Simulation summary

GaSiTe3 [P-31m, #162], conduction electrons / HSE06 with spin–orbit coupling / S at carrier concentration 1e+18 cm⁻³ and T = 300 K: -472 μV/K / S at carrier concentration 1e+19 cm⁻³ and T = 300 K: -276 μV/K / S at carrier concentration 1e+20 cm⁻³ and T = 300 K: -111 μV/K / S at carrier concentration 1e+21 cm⁻³ and T = 300 K: -28 μV/K